DFT results

With r²SCAN, we obtain for Ho6CoSb2 (P-62m) a unit cell volume of 236.3 Å³ and a number of formula units Z of 1.
Calculations on KCuSi2 (P4/mmm) with r²SCAN yield a unit cell volume of 160.9 Å³ and a number of formula units Z of 1.
With GGA-PBE, we obtain for SrTiO3 (P4mm) a unit cell volume of 61.51 Å³, a number of formula units Z of 1 and a volume per atom of 12.30 Å³.
With GGA-PBEsol, we obtain for Sc2InSe (R3m) a unit cell volume (hexagonal axes) of 261.5 Å³ and a number of formula units Z of 3.
With r²SCAN, we obtain for KPt3Ga2 (P6/mmm) a unit cell volume of 110.2 Å³ and a number of atoms in the cell of 6.
Calculations on Ba2SrTi3O9 (Cmm2) with PET-OMat-S (machine-learned potential) yield a unit cell volume of 393.6 Å³ and a number of atoms in the cell of 30.
With r2SCAN+rVV10, we obtain for CdAu2Se2 (C222) a unit cell volume of 268.3 Å³ and a number of formula units Z of 2.
Calculations on Y3C (R-3m) with vdW-DF3-opt2 yield a unit cell volume (hexagonal axes, Z = 3) of 297.7 Å³ and a volume per atom of 24.81 Å³.
Calculations on In3SbTe2 (P-3m1) with GGA-PBEsol yield a unit cell volume of 170.9 Å³ and a number of atoms in the cell of 6.
With GGA-PBE, we obtain for γ-TiCu (P4/nmm) a unit cell volume of 57.77 Å³ and a number of atoms in the cell of 4.
With PET-OMAD-S (machine-learned potential), we obtain for Ta5Si (Cmmm) a unit cell volume of 202.2 Å³ and a number of atoms in the cell of 12.
Calculations on β-MgPd3 (Pm-3m) with GGA-PBE yield a unit cell volume of 62.58 Å³ and a number of atoms in the cell of 4.
With PET-MAD-S 1.6 (machine-learned potential), we obtain for o-HfO2 (Pca2_1) a unit cell volume of 133.7 Å³ and a number of atoms in the cell of 12.
With GGA-PBEsol, we obtain for PtPdIn (C2/m) a unit cell volume (Z = 4) of 195.4 Å³ and a volume per atom of 16.29 Å³.
Calculations on HfZrTa4Al2C8 (P1) with MACE-MPA-0 (machine-learned potential) yield a unit cell volume of 181.7 Å³ and a number of formula units Z of 1.
Calculations on Ta3NbNi8Cu4 (Fmm2) with PET-OMat-S (machine-learned potential) yield a unit cell volume of 808.8 Å³ and a number of formula units Z of 4.
Calculations on MnPdGa (P6_3/mmc) with GGA-PBE yield a unit cell volume (Z = 2) of 88.86 Å³ and a volume per atom of 14.81 Å³.
Calculations on Ba2MgS2I2 (I4/mmm) with GGA-PBEsol yield a unit cell volume of 429.4 Å³ and a number of atoms in the cell of 14.
With r²SCAN, we obtain for K2U3O8(IO3)4 (P-1) a unit cell volume (Z = 1) of 485.8 Å³.
Calculations on TaW2Mo (Immm) with PET-OMat-S (machine-learned potential) yield a unit cell volume of 132.0 Å³ and a number of formula units Z of 2.
Calculations on AlTe (Fm-3m) with MS2 yield a unit cell volume (Z = 4) of 191.6 Å³ and a volume per atom of 23.95 Å³.
With GGA-PBEsol, we obtain for Nb3Ru3Ga2 (R3m) a unit cell volume (hexagonal axes) of 359.9 Å³ and a number of atoms in the cell of 24.
With GGA-PBE, we obtain for Mg2CrAg5C2 (P4/mbm) a unit cell volume of 310.4 Å³, a number of formula units Z of 2 and a volume per atom of 15.52 Å³.
With GGA-PBEsol, we obtain for SrMg4 (Fmmm) a unit cell volume of 582.8 Å³ and a number of formula units Z of 4.
With rev-vdW-DF2, we obtain for WMoP2Br2 (P-6m2) a unit cell volume of 111.8 Å³ and a number of formula units Z of 1.
With PBE0, we obtain for Cd2Zn4S5Se (R3m) a unit cell volume (hexagonal axes, 36 atoms) of 799.3 Å³ and a volume per atom of 22.20 Å³.
With GGA-PBEsol, we obtain for La2SnPbO2 (P4mm) a unit cell volume (Z = 1) of 138.6 Å³.
With r2SCAN+rVV10, we obtain for KInBr3 (P-3) a unit cell volume of 667.6 Å³ and a number of atoms in the cell of 20.
Calculations on GdY3Cu2O8 (Amm2) with GGA-PBEsol yield a unit cell volume (Z = 2) of 340.9 Å³ and a volume per atom of 12.17 Å³.
Calculations on RhCoPt2 (R-3m) with r²SCAN (remark: doubtful) yield a unit cell volume (hexagonal axes, 12 atoms) of 168.7 Å³.
With HSE06+D3, we obtain for Bi2Al2Te3S3 (Pm) a unit cell volume (10 atoms) of 268.4 Å³.
With r²SCAN, we obtain for K4SnO4 (P-1) a unit cell volume (18 atoms) of 360.4 Å³ and a volume per atom of 20.02 Å³.